DFT results

- Sm2Rh3Ga (R-3m), (01-12) surface: RPBE adsorption energy of atomic carbon at the GGA-RPBE level 1.60 eV